Calculated properties

crystal, space group, system, functional, remark, result
In2PbS4, Cmcm, -, HSE06 hybrid DFT, -, calculated least direct gap 1.76 eV; calculated band gap with spin-orbit coupling 1.08 eV
Co3Si7(110) surface, Im-3m, spin-unpolarized, r2SCAN meta-GGA, -, surface energy 1.73 J/m2
Rb4U3PuTe8, R-3m, -, r²SCAN+rVV10, -, energy above hull 0.0 meV/atom; cohesive energy 4.12 eV/atom; density 6.21 g/cm³; formation energy with spin-orbit coupling -1.275 eV/atom
MoNaSbO5(100) surface, P2_1/c, "terminated by O over Na, from the bulk band edges", HSE06 hybrid DFT, -, surface ionization energy 7.48 eV
ZnTbB5O10, P2_1/c, -, r2SCAN meta-GGA, 4f levels left out, energy above hull 3 meV/atom; density 4.80 g/cm³
Cd2Ru(CN)6, P-31m, -, HSE06 hybrid DFT, -, calculated band gap 4.04 eV
KCu3O10As2, C2/m, -, r²SCAN+SOC, -, spin magnetisation 0.11 T
Bi6PtBa2, P-3m1, -, r²SCAN+rVV10, -, bulk modulus 48 GPa
BiAgF5, C2/c, -, r2SCAN meta-GGA, -, Curie Weiss temperature -276 K
Ru2HfSi, Fm-3m, holes, r²SCAN+SOC, "The undoped crystal's own electrons and holes change the coefficient by 10 μV/K or more up to 10¹⁹ per cm³ at 600 K and up to 10¹⁹ at 900 K, and the second set's often at heavier doping and lower temperature too. Those values hang on the gap, and on giving electrons and holes the same relaxation time. HSE06 gives these bands a gap of 0.80 eV", Seebeck coefficient at 900 K (doping 1e+18 per cm³) 109 μV/K; Seebeck coefficient at 900 K (doping 1e+19 per cm³) 137 μV/K; Seebeck coefficient at 900 K (doping 1e+20 per cm³) 140 μV/K
Ni9Cr2Ge, P4/mmm, -, r²SCAN+SOC, -, spin magnetisation 0.48 T
Ni2Pt3, I4/mmm, (001) surface, r2SCAN meta-GGA, -, work function 5.53 eV
PaFe2Al, Fm-3m, -, r2SCAN meta-GGA, -, bulk modulus 123 GPa
Ca2Cu4Ga3Ge, P-4m2, -, r2SCAN meta-GGA, -, unscreened plasma energy of free electrons 5.45 eV; least unscreened plasma energy over polarisations 2.71 eV; lowest plasmon 13.35 eV; plasmonic quality −ε1/ε2 at 633 nm 1.2; sunlight absorbed by an opaque piece 28 %; daylight through a 10 nm film 33 %
NaO, P6_3/mmc, under 1.5 GPa pressure, DFT (PBEsol), -, lowest optical phonon at the zone centre (negative if imaginary) 108.0 cm⁻¹; mean electronic relative permittivity 2.706; long-wavelength refractive index (mean over directions) 1.645; birefringence (extraordinary less ordinary index) 0.185
Cu2AgAsS4, Pmn2_1, -, HSE06 hybrid DFT, -, calculated least direct gap 1.28 eV
Au2Cs6HCl3, C2/m, -, r²SCAN+rVV10, -, mean electron mass 0.51 m_e
Ag2CaBaTe2F2, P4mm, in the BaSrAg2Te2F2 lattice, HSE06 hybrid DFT, -, calculated smallest direct gap 2.047 eV
sillenite-type TiBi12O20, -, -, HSE06 hybrid DFT, -, calculated least direct gap 3.94 eV
Ba4As2S, I-42d, -, r²SCAN+rVV10 and r²SCAN, -, electron Frohlich coupling 1.71; electron polaron binding 38 meV; electron polaron mass 0.79 m_e; hole Frohlich coupling 2.13; hole polaron binding 47 meV; hole polaron mass 1.3 m_e
PbY2Si, Amm2, -, optB86b-vdW, -, calculated band gap 0.00 eV
Na2RbI3, Immm, -, r²SCAN+rVV10, -, mean Bader basin volume (Rb) 31.3 Å³; mean Bader basin volume (Na) 10.7 Å³; mean Bader basin volume (I) 59.5 Å³
RhNbSi, Pnma, p-type carriers, HSE06+SOC, -, highest power factor over relaxation time (300 K) 0.77 ×10¹⁰ W/(m K² s); highest power factor over relaxation time (600 K) 1.6 ×10¹⁰ W/(m K² s); highest power factor over relaxation time (900 K) 2.9 ×10¹⁰ W/(m K² s)
Pd3Si2, R-3m, -, HSE06 hybrid DFT, without LO-TO splitting, top optical phonon 385 cm-1
Cs2Zr(PO4)2, P-3m1, -, HSE06 hybrid DFT, -, calculated band gap 5.99 eV
InCuTb, P-62m, -, r2SCAN meta-GGA, -, elastic constant (C11) 141 GPa; elastic constant (C12) 40.9 GPa; elastic constant (C13) 72.3 GPa; elastic constant (C33) 102 GPa; elastic constant (C44) 65.8 GPa
SnRbCsTe3, P-1, -, r²SCAN+rVV10, -, "electrons per atom (filled shells, Cs 5p) 6.0; band centre from the valence band top (filled shells, Cs 5p) -8.04 eV; electrons per atom (filled shells, Rb 4p) 6.0; band centre from the valence band top (filled shells, Rb 4p) -10.74 eV; electrons per atom (filled shells, Sn 5s) 1.3; band centre from the valence band top (filled shells, Sn 5s) -7.55 eV"
Fr2SiSb2, Ibam, 121Sb Mössbauer parameters, r²SCAN+rVV10, -, isomer shift against InSb (Sb) 0.07 mm/s; quadrupole coupling (Sb) 13.78 mm/s; field gradient Vzz (Sb) -31.4 ×10²¹ V/m²; field gradient's asymmetry (Sb) 0.84
AuMgTlSe2, P2/c, -, r²SCAN+SOC, -, valence spin splitting 0.00 meV; valence spin splitting coefficient α 0.00 eV Å; conduction spin splitting 0.00 meV; conduction spin splitting coefficient α 0.00 eV Å
KBiSnS3, P21/m, -, r²SCAN+rVV10, -, hole density of states mass 3.1 m_e; effective density of valence states at 300 K 1.3e+20 per cm³; distance to the next valence band 0.09 eV
MgO, -, "Schottky defect, rock-salt", RPA+ on r²SCAN's orbitals, not checked against measurements, formation energy (far apart and fully charged) 7.01 eV
Ti3Co4Ga, R-3m, -, r2SCAN meta-GGA, -, field gradient Vzz (Ga) 1.36 ×10²¹ V/m²; field gradient's asymmetry (Ga) 0.00; quadrupole coupling size (Ga) 5.62 MHz; highest NQR line (Ga) 2.81 MHz